First-principles data

Crystal; Symmetry; System; experimental value; Theory; Remark; Computed E_g [eV]
rhombohedral Be1 Hg6 Te7; R3m, rhombohedral; -; -; r2SCAN; -; 0.00
Ag2SbAsSe4; Imma; -; -; HSE06; -; 0.00
olivine-type MgMnGeO4; -; -; -; HSE06; -; 3.39
tetragonal ZnAl2Se4 (zinc aluminum selenide); P-42m, tetragonal; +1.5% uniaxial strain along [110], other dimensions held; unstrained ZnAl2Se4 (I-4): band gap = 3.68 eV (single crystal, 10 K, direct, from A exciton series limit, E||c, excitonic reflection spectra); HSE06; doubtful: the differences between the cells may be largely numerical noise or rounding; 2.90
hexagonal ordered Ba0.5Sr0.5; P63/mmc, hexagonal; -; -; HSE06; -; 0.00
MgCdZn2Se4; I-42m; -; -; HSE06; -; 2.37
hexagonal Bi3 Sb3 Sr10; P-62m, hexagonal; -; -; HSE06; -; 0.00
cubic Cu3B7O13Cl boracite; -; -; -; r2SCAN; -; 1.22
Ti2Se3; C2/c; -; -; HSE06; -; 0.91
monoclinic C20H14OS; P21/m, monoclinic; -; -; HSE06; -; 1.87
Nb1 Pd1 Zn2; -; (110)-cut slab, about 8 Å thick (on the ordered crystal's own axes), with W for the outermost Nb; -; HSE06; -; 0.00
tetragonal Ac2 Hf1 N2 Se2; I4/mmm, tetragonal; -; -; HSE06; -; 2.00